compound, symmetry, functional, remark, result
WAl12, Im-3, SevenNet-0 (machine-learned potential), -, unit cell volume 436.6 Å³; number of atoms in the cell 26
Sc5InGe2, I4/mcm, r2SCAN, -, unit cell volume 689.3 Å³; number of formula units Z 4
Cu2MoSe4 (copper molybdenum selenide), Fmm2, rev-vdW-DF2, doubtful: it relaxed to a cell whose proportions differ from the given one's by over 8%, unit cell volume (Z = 4) 652.4 Å³
Bi2InO4F, C2/m, r2SCAN+D3(BJ), -, unit cell volume 222.0 Å³; number of atoms in the cell 16